First-principles data

HSE06 run on HgAg2SiO4 (I-42m) finished: volume of the unit cell (Z = 2) = 233.8 Å³
RPBE run on BaKB5O9 (P2_1/c) finished: unit cell volume = 875.5 Å³, number of atoms in the cell = 64